{"compound": "Ru8Al7CoO32", "space_group": "P-1", "method": "DFT-r2SCAN", "volume of the conventional unit cell [Å³]": 469.4, "number of formula units Z": 1}
{"compound": "Be2LiNaF6", "space_group": "C2/c", "method": "r2SCAN+rVV10", "volume of the unit cell (40 atoms) [Å³]": 383.6, "volume per atom [Å³]": 9.590}
{"compound": "Sn2GeSi", "space_group": "P-4m2", "method": "PW91", "unit cell volume [Å³]": 116.5, "number of formula units Z": 1}
{"compound": "Lu5Co4Ge10", "space_group": "P4/mbm", "method": "DFT-r2SCAN", "unit cell volume [Å³]": 644.5, "number of formula units Z": 2}
{"compound": "Se16S2", "space_group": "P-1", "method": "DFT-r2SCAN", "volume of the unit cell [Å³]": 527.8, "number of atoms in the cell": 18}
{"compound": "AuLaO3", "space_group": "Pm-3m", "method": "r2SCAN+rVV10", "unit-cell volume [Å³]": 69.85, "number of formula units Z": 1}
{"compound": "SnMnTl4F12", "space_group": "R-3m", "method": "MACE-MPA-0 (machine-learned potential)", "unit-cell volume (hexagonal axes) [Å³]": 1071, "number of formula units Z": 3, "volume per atom [Å³]": 19.83}
{"compound": "GaVO4", "space_group": "P-1", "method": "r2SCAN+U", "unit-cell volume [Å³]": 450.7, "number of formula units Z": 6}
{"compound": "AgNaC2", "space_group": "P42/mmc", "method": "PET-OMAD-S (machine-learned potential)", "unit cell volume [Å³]": 169.5, "number of atoms in the cell": 8, "volume per atom [Å³]": 21.19}
{"compound": "TlNa2KBr2Cl2", "space_group": "P2/m", "method": "HSE03", "unit cell volume (Z = 1) [Å³]": 240.1}
{"compound": "SnSi4C3Ge2", "space_group": "Imm2", "method": "rev-vdW-DF2", "unit-cell volume (Z = 2) [Å³]": 323.6}
{"compound": "Ga4Al3N4As3", "space_group": "Imm2", "method": "DFT-PBEsol", "unit cell volume [Å³]": 430.1, "number of formula units Z": 2}